Task: estimate the the study of a defect (r2SCAN, along one configuration coordinate) result for a Na-for-Mg substitution (NaMg) in cubic magnesium peroxide.
Answer: full width at half-maximum (FWHM) of the defect-related PL band at 300 K 0.92 eV and Huang-Rhys factor of the defect 14.3